Simulation summary

Q: What does SG4 give for Zr₃Ni₄Si₂Ge₂ (Cm)?
A: The unit cell volume (Z = 2) is 315.6 Å³ and the volume per atom is 14.35 Å³.

Q: What does DFT-PBEsol give for NaIBr3 (P-1)?
A: The volume of the conventional unit cell (Z = 2) is 343.8 Å³.

Q: What does DFT (r2SCAN) give for Zr₂NiPtSn₂ (Pm)?
A: The unit-cell volume (24 atoms) is 489.4 Å³ and the volume per atom is 20.39 Å³.

Q: What does DFT (LDA) give for CsHSe (I4mm)?
A: The cell volume V (Z = 2) is 194.8 Å³.

Q: What does DFT (r2SCAN) give for Hf2Ti2N3 (C2/m)?
A: The unit cell volume is 168.0 Å³ and the number of atoms in the cell is 14.

Q: What does DFT (r2SCAN) give for zinc-blende ScP?
A: The cell volume is 207.7 Å³ and the number of atoms in the cell is 8.

Task: estimate the r2SCAN+rVV10 result for MoS₂ (R-3m).
Answer: unit cell volume (hexagonal axes) 161.4 Å³ and number of atoms in the cell 9

Q: What does DFT-PBEsol give for antifluorite Mg2Sn (Fm-3m)?
A: The cell volume (12 atoms) is 306.4 Å³.

Task: estimate the DFT (r2SCAN) result for Al5P3Sb2 (R3m).
Answer: unit cell volume (hexagonal axes) 715.9 Å³, number of formula units Z 3 and volume per atom 23.86 Å³

Q: What does hybrid DFT (HSE06) give for wurtzite MgTe (P63mc)?
A: The unit-cell volume is 134.7 Å³ and the number of atoms in the cell is 4.

Task: estimate the r2SCAN+rVV10 result for SrPb₂S₃ (Immm).
Answer: unit-cell volume (Z = 2) 319.4 Å³ and volume per atom 26.62 Å³

Task: estimate the DFT (r2SCAN) result for Ti₄Ni₁₅Al (P4/mmm).
Answer: volume of the conventional unit cell 225.8 Å³ and number of formula units Z 1

Task: estimate the hybrid DFT (HSE06) result for SrInGaSnO6 (R3).
Answer: unit cell volume (hexagonal axes, 30 atoms) 378.4 Å³ and volume per atom 12.61 Å³

Q: What does PET-OMat-S (machine-learned potential) give for pyrite-type RuS₂ (Pa-3)?
A: The cell volume is 180.4 Å³, the number of atoms in the cell is 12 and the volume per atom is 15.03 Å³.

Task: estimate the DFT (r2SCAN) result for LaYS₂ (R-3m).
Answer: cell volume (hexagonal axes, 12 atoms) 278.7 Å³

Task: estimate the vdW-DF3-opt2 result for WOF₄ (P-1).
Answer: unit cell volume (Z = 4) 344.4 Å³ and volume per atom 14.35 Å³

Q: What does DFT (r2SCAN) give for K₂YbCl₄ (I4/mmm)?
A: The volume of the conventional unit cell (14 atoms) is 448.1 Å³ and the volume per atom is 32.01 Å³.

Task: estimate the r2SCAN+rVV10 result for C₁₂H₈N₆O₂S₂ (P-1).
Answer: cell volume V 621.0 Å³, number of formula units Z 2 and volume per atom 10.35 Å³

Q: What does DFT (r2SCAN) give for LaGe5 (Immm)?
A: The unit cell volume is 254.1 Å³ and the number of formula units Z is 2.

Q: What does SevenNet-l3i5 (machine-learned potential) give for LaTaO₄ (P-4m2)?
A: The volume of the conventional unit cell is 76.65 Å³ and the number of atoms in the cell is 6.

Task: estimate the DFT (r2SCAN) result for BaGa₂B₂O₇ (R32).
Answer: volume of the unit cell (hexagonal axes, Z = 3) 565.8 Å³

Task: estimate the DFT (r2SCAN) result for LiF (Fm-3m).
Answer: cell volume (8 atoms) 64.00 Å³

Task: estimate the DFT (r2SCAN) result for Ba₂AsI (R-3m).
Answer: unit-cell volume (hexagonal axes, 12 atoms) 507.1 Å³

Task: estimate the hybrid DFT (HSE06) result for In₃Al₂P₂As₃ (Imm2).
Answer: volume of the conventional unit cell 500.8 Å³, number of formula units Z 2 and volume per atom 25.04 Å³

Q: What does DFT-PBEsol give for SnHf2SiO8 (Cmm2)?
A: The volume of the conventional unit cell is 267.8 Å³ and the number of formula units Z is 2.

Q: What does DFT (LDA) give for MgLa₂Al (P4/mmm)?
A: The volume of the conventional unit cell (4 atoms) is 108.6 Å³.

Q: What does AM05 give for SrHOBr (P63mc)?
A: The cell volume (8 atoms) is 160.6 Å³.

Q: What does DFT-PBE give for NiAs-type VTe (P63/mmc)?
A: The unit cell volume is 87.32 Å³, the number of formula units Z is 2 and the volume per atom is 21.83 Å³.

Task: estimate the r2SCAN+rVV10 result for B2 MgSc.
Answer: conventional cell volume (Z = 1) 46.25 Å³

Q: What does DFT-PBEsol give for ZrNi3Si2 (C2/m)?
A: The volume of the unit cell (36 atoms) is 462.4 Å³.

Q: What does DFT (r2SCAN) give for Ni₁₁BeGe₄ (I4₁/amd)?
A: The unit cell volume is 698.9 Å³ and the number of atoms in the cell is 64.

Q: What does DFT-PBEsol give for CoNi₆AgAl₈ (Cmmm)?
A: The cell volume (Z = 2) is 389.2 Å³.